Calculations on Zn2GaPS2 (space group Cmc21) with r²SCAN yield a cell volume of 477.8 Å³ and a number of formula units Z of 4.

Calculations on rhombohedral praseodymium aluminate with r²SCAN0 yield a volume of the conventional unit cell (hexagonal axes) of 316.8 Å³ and a number of formula units Z of 6.

With r²SCAN+U+rVV10, we obtain for BiNi₂AlO₆ (space group P2₁, monoclinic) a volume of the unit cell of 441.6 Å³ and a number of formula units Z of 4.

Calculations on RbCd2InBr6 (space group C2/c) with r²SCAN+rVV10 yield a unit cell volume (40 atoms) of 1350 Å³.

With r²SCAN+U, we obtain for K4U3O10 (space group Cmmm) a conventional cell volume (68 atoms) of 1137 Å³.

Calculations on HfAu₄ (space group I4/mmm, tetragonal) with PBEsol+SOC yield a unit cell volume (10 atoms) of 175.9 Å³.

Calculations on HfSSe (space group Cm, monoclinic) with r²SCAN+D3(BJ) yield a unit cell volume of 715.6 Å³ and a number of formula units Z of 10.

With r²SCAN, we obtain for Ti4Be5Si3 (space group Pmn21) a cell volume V of 288.2 Å³ and a number of formula units Z of 2.

With SevenNet-0 (machine-learned potential), we obtain for CaSnO3 (space group Imma) a volume of the unit cell of 259.8 Å³, a number of atoms in the cell of 20 and a volume per atom of 12.99 Å³.

With HSE12, we obtain for LaNi (space group C2/m, monoclinic) a conventional cell volume (Z = 4) of 211.3 Å³.

With r²SCAN, we obtain for Zn₂SiS₂ (space group Imm2, orthorhombic) a volume of the conventional unit cell (60 atoms) of 1184 Å³.

With DFT-LDA, we obtain for PbGeCTe (space group R3m, rhombohedral) a cell volume V (hexagonal axes, Z = 3) of 249.4 Å³.

Calculations on FeCu₂ (space group P2₁/m, monoclinic) with GGA-PBEsol (remark: not the ground state) yield a cell volume (Z = 2) of 68.13 Å³.

With r²SCAN+rVV10, we obtain for Cd₄BeSe₂Te₃ (space group Imm2, orthorhombic) a cell volume (Z = 2) of 589.6 Å³.

With PET-OMat-S (machine-learned potential), we obtain for CaLaPt₂Ni₆B₂ (space group P6/mmm, hexagonal) a cell volume (Z = 1) of 164.4 Å³ and a volume per atom of 13.70 Å³.

Calculations on TlCa₇Ag₁₆Se₁₆ (space group P-3m1, trigonal) with r²SCANh yield a cell volume of 932.4 Å³ and a number of formula units Z of 1.

With GGA-PBEsol, we obtain for Ba₂MnFeO₆ (space group P4/mmm, tetragonal) a volume of the conventional unit cell (Z = 1) of 119.6 Å³.

With GGA-PBEsol, we obtain for MgMn₃S₄ (space group P-4m2, tetragonal) a unit cell volume of 161.1 Å³ and a number of formula units Z of 1.

With PBE+D3(BJ), we obtain for Hg2PbS2Se (space group I-4m2) a cell volume (12 atoms) of 362.4 Å³.

Calculations on Mg₂Sc₂Ag₃Zn (space group P-4m2, tetragonal) with rev-vdW-DF2 yield a conventional cell volume of 147.8 Å³, a number of atoms in the cell of 8 and a volume per atom of 18.48 Å³.

With GGA-PBEsol, we obtain for Fe₂Co (space group I4/mmm, tetragonal) a unit cell volume (Z = 2) of 66.31 Å³ and a volume per atom of 11.05 Å³.

Calculations on Mo₇Ru (space group Im-3m, cubic) with rMS-RPBEl yield a volume of the unit cell (Z = 2) of 246.1 Å³.

With r²SCAN, we obtain for Nb₂Co₃Pt₂ (space group C2/m, monoclinic) a volume of the unit cell of 194.9 Å³, a number of formula units Z of 2 and a volume per atom of 13.92 Å³.

Calculations on ScAlN2 (space group Pna21) with HSEsol yield a unit cell volume (16 atoms) of 188.5 Å³ and a volume per atom of 11.78 Å³.